Computed values

Crystal & Symmetry & Theory & Result \\
\hline
BaZn2O3 & Immm & self-consistent phonons (a learned potential corrected by r2SCAN, on DFT's structure as the potential relaxed it when warm) & vibrational entropy at 600 K by SCPH in a potential corrected to r2SCAN 250.8 J/(mol K); SCPH phonon free energy at 600 K using a machine-learned potential corrected to r2SCAN -99.7 meV/atom; SCPH atomic volume at 600 K using an r2SCAN-corrected potential 13.63 Å³ per atom; anharmonicity measure σ at 600 K from SCPH with an r2SCAN-corrected potential 0.383 \\
TlSe-type thallium monosulfide (TlS) & - & self-consistent phonons (a learned potential corrected by r2SCAN+rVV10, on DFT's structure as the potential relaxed it when warm) & vibrational entropy at 600 K by SCPH in a potential corrected to r2SCAN 123.8 J/(mol K); SCPH phonon free energy at 600 K using a machine-learned potential corrected to r2SCAN -229.7 meV/atom; anharmonicity measure σ at 600 K from SCPH with an r2SCAN+rVV10-corrected potential 0.402 \\